First-principles data

PBEsol, harmonic run on K2TlAg3S3 (Cmcm) finished: PBEsol first phonon gap edge ratio (upper/lower, 1 if gapless) = 1.4, PBEsol zero-point energy = 23.9 meV per atom, phonon entropy at 298 K calculated with the PBEsol functional = 403.2 J/(mol K)
DFT-LDA run on rock-salt AsSc (Fm-3m) finished: αV/3 (300 K) = 10.22 ×10⁻⁶ K⁻¹, mode-averaged Grüneisen parameter at T = 300 K = 1.524, Cp at 300 K = 47.02 J/(mol K), standard entropy at 298.15 K = 57.20 J/(mol K)
PET-MAD, harmonic, on a structure that the potential relaxed and DFT didn't run on CuLiP2Sr2 (Pmmn) finished: ω_upper/ω_lower of the lowest phonon gap (MLIP, 1 if none) = 1.06, ZPE (MLIP) = 36.2 meV per atom, vibrational entropy at 298 K from a machine-learning potential = 187.2 J/(mol K)
a learned potential, quasi-harmonic to first order, at constant pressure, on a structure that the potential relaxed and DFT didn't run on Fe2O12Te4Zn (I-42d) finished: Cp at 300 K (MLIP) = 365 J/(mol K)
GGA-PBEsol run on Zn2TeSe (P-4m2) finished: αV/3 (300 K) = 7.817 ×10⁻⁶ K⁻¹, mode-averaged Grüneisen parameter at T = 300 K = 0.849, Cp at 300 K = 96.08 J/(mol K), standard entropy at 298.15 K = 155.00 J/(mol K)
PET-OMAD-S (machine-learned potential) run on ordered In0.5Al0.5P (P3m1) finished: lowest zone-centre optic mode frequency (negative when imaginary) = 70.06 cm^-1, αV/3 (300 K) = 3.325 ×10⁻⁶ K⁻¹, CTE perpendicular to c at 300 K = 4.204 ×10⁻⁶ K⁻¹, c-axis coefficient of thermal expansion (CTE) at 300 K = 1.567 ×10⁻⁶ K⁻¹, mode-averaged Grüneisen parameter at T = 300 K = 0.461, Cp at 300 K = 43.60 J/(mol K)
PET-OMAD-S (machine-learned potential) run on SiS2 (P3221) finished: lowest zone-centre optic mode frequency (negative when imaginary) = 63.92 cm^-1, αV/3 (300 K) = 22.30 ×10⁻⁶ K⁻¹, CTE perpendicular to c at 300 K = 38.93 ×10⁻⁶ K⁻¹, c-axis coefficient of thermal expansion (CTE) at 300 K = -10.97 ×10⁻⁶ K⁻¹, mode-averaged Grüneisen parameter at T = 300 K = 1.395, Cp at 300 K = 63.81 J/(mol K) [experiment: SiS2 (Ibam): heat capacity = 77.5 J/(mol K) (298 K)]